When FrCeS2 in R-3m is calculated with r2SCAN+rVV10, the occupation n_5d per Ce atom is 1.7, the occupation n_4f per Ce atom is 1.2, the band center ε_4f − E_VBM of occupied Ce states is -0.31 eV, the occupation n_3p per S atom is 4.9 and the band center ε_3p − E_VBM of occupied S states is -2.97 eV.
When zinc hexafluorogermanate in P-31c is calculated with r²SCAN, the occupation n_2p per F atom is 5.6 and the band center ε_2p − E_VBM of occupied F states is -2.05 eV.
We ran r2SCAN+U on Sr2PbMnO6 in P21/c and found that its occupation n_2p per O atom is 5.1 and its band center ε_2p − E_VBM of occupied O states is -1.65 eV.
We ran r2SCAN+rVV10 on C11H16ClN3O6S2 in P-1 and found that its occupation n_2p per C atom is 2.7, its band center ε_2p − E_VBM of occupied C states is -5.59 eV, its occupation n_1s per H atom is 0.6, its band center ε_1s − E_VBM of occupied H states is -6.14 eV, its occupation n_2p per O atom is 4.7 and its band center ε_2p − E_VBM of occupied O states is -4.00 eV.